First-principles data

Ru(0001) on YF3(111) (β-YF3 structure) by r2SCAN+rVV10 → separation between the metal and substrate slabs 2.05 Å
film of V(110) on MgTiO₃(101̄4) by r2SCAN+rVV10 → separation between the metal and substrate slabs 1.20 Å
film of Ag(001) on zinc blende-type BN(110) by r2SCAN+rVV10 → separation between the metal and substrate slabs 2.48 Å
film of Pt(001) on Hf-terminated SrHfO₃(010) by r2SCAN+rVV10 → separation between the metal and substrate slabs 2.13 Å
film of NiAl(110) on NaTaO₃(010) by r2SCAN+rVV10 → separation between the metal and substrate slabs 2.39 Å
Ga(010) on KTaO3(110) (cubic perovskite structure) by r2SCAN+rVV10 → separation between the metal and substrate slabs 1.43 Å
film of CuAu(101) on LiNbO₃(112̄0) by r2SCAN+rVV10 → separation between the metal and substrate slabs 1.95 Å
monolayer SnO/TaN(100) interface by r2SCAN+rVV10 (remark: the sheet didn't stay whole) → sheet-to-surface distance 2.73 Å, work function Φ of the contact 3.10 eV, VL shift on addition of the two-dimensional layer 0.801 eV
monolayer MoTe₂/NbN(100) interface by r2SCAN+rVV10 → sheet-to-surface distance 2.94 Å, work function Φ of the contact 3.13 eV, VL shift on addition of the two-dimensional layer 0.801 eV
film of Al(111) on IrO₂(101) by r2SCAN+rVV10 → separation between the metal and substrate slabs 0.91 Å
film of Sb(0001) on Mg₂SiO₄(100) by r2SCAN+rVV10 → separation between the metal and substrate slabs 2.55 Å
film of Ta(110) on TiSi(210) by r2SCAN+rVV10 → separation between the metal and substrate slabs 1.95 Å
Ir(111) on NaTaO3(120) (orthorhombic perovskite structure) by r2SCAN+rVV10 → separation between the metal and substrate slabs 1.97 Å
film of Bi(0001) on Li₂O(110) by r2SCAN+rVV10 → separation between the metal and substrate slabs 2.92 Å
film of Pd(001) on YOF(0001) by r2SCAN+rVV10 → separation between the metal and substrate slabs 2.29 Å
film of Mo(110) on MgTiO₃(101̄4) by r2SCAN+rVV10 → separation between the metal and substrate slabs 1.47 Å